1. HfNb2VC4 [P4/mmm]: PET-MAD-S 1.6 (machine-learned potential) conventional cell volume (8 atoms) 88.17 Å³
2. Zn8OsTa7O28 [P1]: DFT-r2SCAN conventional cell volume (Z = 1) 544.7 Å³, volume per atom 12.38 Å³
3. DyPtIn [P-62m, hexagonal]: DFT-r2SCAN unit cell volume 193.4 Å³, number of atoms in the cell 9
4. Ta6NiAl [Pm-3, cubic]: DFT-PBEsol volume of the conventional unit cell (8 atoms) 132.1 Å³